{"formula": "Cr2MoO9", "sg": "Cmmm", "xc": "GGA-PBEsol", "volume of the conventional unit cell (24 atoms) [Å³]": 319.8}
{"formula": "MgRu2Al3", "sg": "P4/mmm", "xc": "r2SCAN+D3(BJ)-ATM+SOC", "volume of the conventional unit cell (Z = 1) [Å³]": 87.36}
{"formula": "Sc3Rh", "sg": "Pnma", "xc": "r²SCAN", "volume of the conventional unit cell [Å³]": 341.2, "number of formula units Z": 4, "volume per atom [Å³]": 21.32}
{"formula": "PuIn3", "sg": "Pm-3m", "xc": "GGA-PBEsol", "volume of the conventional unit cell [Å³]": 95.30, "number of formula units Z": 1}
{"formula": "α-Ta2C", "xc": "HSE", "volume of the conventional unit cell (Z = 1) [Å³]": 41.19}
{"formula": "Y2CrN", "sg": "R-3m", "xc": "GGA-PBEsol", "volume of the conventional unit cell (hexagonal axes) [Å³]": 225.3, "number of atoms in the cell": 12}
{"formula": "Ba3YIr2O9", "sg": "P63/mmc", "xc": "r²SCAN", "volume of the conventional unit cell [Å³]": 436.2, "number of atoms in the cell": 30, "volume per atom [Å³]": 14.54}
{"formula": "TaCo2Al", "sg": "Fm-3m", "xc": "EAM (force field)", "volume of the conventional unit cell [Å³]": 219.5, "number of formula units Z": 4}
{"formula": "TmAgTe2", "sg": "P-421m", "xc": "GGA-PBEsol", "volume of the conventional unit cell [Å³]": 224.5, "number of atoms in the cell": 8}
{"formula": "GdRhO3", "sg": "Pnma", "xc": "r²SCAN", "volume of the conventional unit cell (20 atoms) [Å³]": 233.8}
{"formula": "In2GeSiO7", "sg": "Cm", "xc": "MACE-MPA-0 (machine-learned potential)", "volume of the conventional unit cell (Z = 2) [Å³]": 284.9}
{"formula": "ordered Al0.5In0.5", "sg": "P4/mmm", "xc": "TPSS", "volume of the conventional unit cell [Å³]": 42.58, "number of atoms in the cell": 2}
{"formula": "CoPdNi", "sg": "Imm2", "xc": "EAM (force field)", "volume of the conventional unit cell (6 atoms) [Å³]": 75.00}
{"formula": "Cu5NiSb2", "sg": "I4/mmm", "xc": "SG4", "volume of the conventional unit cell (Z = 2) [Å³]": 221.0}
{"formula": "Y2RuCo3", "sg": "R-3m", "xc": "MACE-MPA-0 (machine-learned potential)", "volume of the conventional unit cell (hexagonal axes, 18 atoms) [Å³]": 291.0}
{"formula": "Mg2Pb4TeSSe4", "sg": "C2/m", "xc": "HISS", "volume of the conventional unit cell [Å³]": 640.2, "number of formula units Z": 2}
{"formula": "Co3Ag3Sn2", "sg": "R-3m", "xc": "GGA-PBEsol", "volume of the conventional unit cell (hexagonal axes) [Å³]": 367.7, "number of formula units Z": 3, "volume per atom [Å³]": 15.32}
{"formula": "L12 Mg3In", "sg": "Pm-3m", "xc": "r²SCAN", "volume of the conventional unit cell (Z = 1) [Å³]": 88.44}
{"formula": "Au5Ag", "sg": "P2/m", "xc": "PET-MAD-S 1.6 (machine-learned potential)", "volume of the conventional unit cell [Å³]": 106.4, "number of atoms in the cell": 6}
{"formula": "Sr2MgWO6", "sg": "P4/mcc", "xc": "GGA-PBE", "volume of the conventional unit cell [Å³]": 260.7, "number of atoms in the cell": 20}
{"formula": "LiScAlNbO6", "sg": "Pm", "xc": "GGA-PBEsol", "volume of the conventional unit cell (10 atoms) [Å³]": 121.7}
{"formula": "W5MoN6", "sg": "P3m1", "xc": "HSE", "volume of the conventional unit cell [Å³]": 138.4, "number of atoms in the cell": 12}
{"formula": "LiCuMn2O4", "sg": "C2/m", "xc": "r2SCAN+U", "volume of the conventional unit cell (Z = 2) [Å³]": 165.9, "volume per atom [Å³]": 10.37}
{"formula": "Cs2AuGaCl6", "sg": "Fm-3m", "xc": "GGA-PBE", "volume of the conventional unit cell [Å³]": 1129, "number of atoms in the cell": 40}